Computed values

Compound & Space group & Theory & Bulk modulus B$_{0}$ [GPa] \\
\hline
Sc3Rh4Ga & R-3m & r²SCAN & 163 \\
Sc2CoGa & P4/mmm & r²SCAN & 93 \\